We ran PBEsol on hexagonal LaRh3B2 (#191) and found that its cell volume V (6 atoms) is 80.12 Å³.

When Cu3Ge (P63cm) is calculated with r²SCAN, the cell volume V (Z = 6) is 309.1 Å³ and the volume per atom is 12.88 Å³.

We ran PBEsol on rhombohedral Ba2PdTe (#166) and found that its cell volume V (hexagonal axes) is 451.3 Å³ and its number of atoms in the cell is 12.

When Mg2TaIn (P4/mmm) is calculated with PET-OMat-S (machine-learned potential), the cell volume V is 78.91 Å³ and the number of formula units Z is 1.

When orthorhombic MnFeCo6 (#38) is calculated with r²SCAN, the cell volume V is 181.6 Å³ and the number of atoms in the cell is 16.

When rhombohedral Na2PtI6 (#148) is calculated with HSE06+D3(BJ), the cell volume V (hexagonal axes) is 879.9 Å³ and the number of atoms in the cell is 27.

When In3Al2As2Sb3 (Imm2) is calculated with PBE, the cell volume V (20 atoms) is 621.6 Å³.

When orthorhombic Rh2Ga (#62) is calculated with r²SCAN, the cell volume V is 164.9 Å³ and the number of formula units Z is 4.

When tetragonal HfPdAl2 (#123) is calculated with rev-vdW-DF2, the cell volume V is 66.19 Å³ and the number of atoms in the cell is 4.

We ran r²SCAN on ZnGa2TiN4 (P3m1) and found that its cell volume V is 87.92 Å³ and its number of atoms in the cell is 8.

We ran r²SCAN on tetragonal KH4Cl5 (#88) and found that its cell volume V is 982.0 Å³ and its number of atoms in the cell is 40.

We ran PBEsol on Mg2Cu3P (R-3m) and found that its cell volume V (hexagonal axes, Z = 3) is 248.0 Å³.

When rhombohedral H4PbNCl3 (#146) is calculated with PET-MAD-S 1.6 (machine-learned potential), the cell volume V (hexagonal axes) is 529.9 Å³, the number of atoms in the cell is 27 and the volume per atom is 19.63 Å³.

When InBi2 (P-3m1) is calculated with r2SCAN+rVV10, the cell volume V is 94.17 Å³ and the number of atoms in the cell is 3.

We ran LDA on TiNbC2 (Pmm2) and found that its cell volume V is 43.38 Å³, its number of atoms in the cell is 4 and its volume per atom is 10.84 Å³.

When MnVF6 (R-3) is calculated with r²SCAN, the cell volume V (hexagonal axes, 24 atoms) is 300.0 Å³.

We ran HSE06 on monoclinic rubidium dititanate (#12) and found that its cell volume V (Z = 2) is 299.9 Å³.

When tetragonal Ta4AlGe (#97) is calculated with MS-B86bl, the cell volume V is 200.9 Å³ and the number of atoms in the cell is 12.

We ran PBEsol on monoclinic CdAu2Al (#8) and found that its cell volume V is 139.5 Å³, its number of atoms in the cell is 8 and its volume per atom is 17.44 Å³.

When Ni2Pt9In (P4/mmm) is calculated with r²SCAN, the cell volume V (12 atoms) is 179.0 Å³.

When hexagonal zinc germanium dinitride (#187) is calculated with rev-vdW-DF2, the cell volume V is 52.19 Å³, the number of atoms in the cell is 4 and the volume per atom is 13.05 Å³.

When hexagonal LiCuS (#194) is calculated with PBE+D3, the cell volume V is 86.22 Å³ and the number of atoms in the cell is 6.

We ran r²SCAN on Co4Ni2Pd3 (C2/m) and found that its cell volume V (Z = 2) is 220.7 Å³ and its volume per atom is 12.26 Å³.

We ran r²SCAN on CsSnH (P21/m) and found that its cell volume V (6 atoms) is 205.1 Å³.